Simulation summary

C15 TiCr2, Sb-for-Ti substitution, sublattice concentration 1/8 by LDA -> density of electronic states g(E) within roughly 0.4 eV on either side of the Fermi level 0.707 states/eV per atom
Y2AuAl (space group P4/mmm) by r2SCAN -> Y–Au nearest-neighbor distance 3.09 Å, Y–Al nearest-neighbor distance 3.16 Å
GaBN2 (space group P-4m2) by B3LYP -> highest Γ-point phonon frequency of the simulation cell 944.3 cm^-1
NaLiTe (space group Pnma) by r2SCAN+rVV10 -> formation enthalpy -1.17 eV atom⁻¹
Na4CuPoO6 (space group C2/c) by r2SCAN+U -> convex hull distance ΔE_hull 0.0 meV/atom, density 5.17 g/cm3, ΔE_f with SOC -1.403 eV atom⁻¹
KRbAg2O4 (space group Amm2) by PBEsol -> CBM effective mass 1.26 mₑ
YIr3Si2 (space group P6/mmm) by r2SCAN -> Bader volume averaged over Y sites 14.7 Å3, Bader volume averaged over Ir sites 20.9 Å3, Bader volume averaged over Si sites 9.6 Å3
La2Pt4AgAs3 (space group P-4m2) by r2SCAN -> unscreened plasma frequency 3.46 eV, root-mean-square Fermi velocity 4.22 ×10⁵ m/s, resistivity–mean free path product (ρλ) 19.9 ×10⁻¹⁶ Ω m², lowest free-carrier plasma energy 2.19 eV, ħω_p (max) 3.95 eV, product of bulk resistivity and mean free path (ρ_0λ) along the optimal axis 15.9 ×10⁻¹⁶ Ω m²
HfSb(111) surface (space group P2_13), top layer Hf, then 3 Sb and, on the other side, top layer Sb, then 3 Hf by r2SCAN -> surface energy γ̄ (mean of top and bottom surfaces) 1.30 J m⁻², mean tensile surface stress averaged over in-plane directions 1.6 N/m
MnFe6P4 (space group P-6m2) by r2SCAN+SOC -> MCA constant 0.73 MJ/m³, anisotropy energy E_ani 0.082 meV per magnetic atom, μ₀H_K 1.5 T, magnetic hardness parameter κ 0.79, theoretical limit of the magnetic energy product (BH)_max 291 kJ/m³, spin magnetization 1.21 T
CaLaS2 (space group P4/mmm) by HSE06 -> density of electronic states g(E) within roughly 0.2 eV on either side of the Fermi level 0.241 states/eV per atom, average v_F 9.838 10⁵ m/s
NaMgMoF6 (space group P-31c) by r2SCAN+SOC -> spin magnetization 0.30 T
FeNb2O6 (space group P2_1/c) by r2SCAN+U -> convex hull distance ΔE_hull 49 meV/atom, density 5.04 g/cm3
Cs2NaInH6 (space group Fm-3m) by r2SCAN -> wavenumber of the lowest-lying optical phonon at the Brillouin zone centre (negative if imaginary) 74.40 cm^-1, average high-frequency dielectric constant 3.618, long-wavelength index of refraction (isotropic average) 1.902, birefringence Δn (n_e − n_o) 0.000
LiPd2Bi (space group Fm-3m) by r2SCAN -> net spin moment 0.00 μB/atom
ZrCr2 (space group Fd-3m), using the TaCr2 cell parameters by PBEsol -> density of electronic states g(E) within roughly 0.2 eV on either side of the Fermi level 0.648 states/eV per atom, largest atomic spin magnetic moment 0.000 μB